Computed values

Q: What does GGA-PBEsol give for Ir₂MgAl intermetallic (P4/mmm, no. 123)?
A: The frequency of the lowest Γ-point optical mode (negative values denote imaginary frequencies) is 118.0 1/cm.